DFT results

| Compound | Symmetry | Method | Remark | Result |
|---|---|---|---|---|
| tetragonal Rb2PdH4 | I4/mmm, tetragonal | HISS | - | conventional cell volume 299.5 Å³; number of atoms in the cell 14 |
| NaAg4Cl5 | C2/m | GFN1-xTB (tight binding) | - | conventional cell volume (Z = 2) 414.6 Å³ |
| rhombohedral LaPd2In | R-3m, rhombohedral | MS2 | - | conventional cell volume (hexagonal axes, Z = 3) 262.1 Å³ |
| trigonal Mg3Cd2O4(OH)2 | P-3m1, trigonal | r2SCAN+rVV10 | - | conventional cell volume 129.6 Å³; number of atoms in the cell 13; volume per atom 9.970 Å³ |
| cubic TaTiFe4 | F-43m, cubic | GAM | doubtful | conventional cell volume (24 atoms) 325.9 Å³ |
| trigonal Hg2STe | P3m1, trigonal | PBE | - | conventional cell volume (4 atoms) 127.4 Å³ |
| rhombohedral GaInO3 | R-3c, rhombohedral | SevenNet-l3i5 (machine-learned potential) | - | conventional cell volume (hexagonal axes, Z = 6) 336.5 Å³ |
| tetragonal Ni2CuZn4 | I4/mmm, tetragonal | AM05 | - | conventional cell volume (14 atoms) 180.4 Å³ |